Calculated properties

| Compound | Symmetry | Functional | Cell volume (Z = 2) [Å³] |
|---|---|---|---|
| Sr2YO3F | No. 129 | DFT (r2SCAN) | 239.8 |